KTl2MnF6 (P-1) was studied in PBE+U (remark: another spin order may be lower), where its total spin moment equals 4.0 μB per formula unit.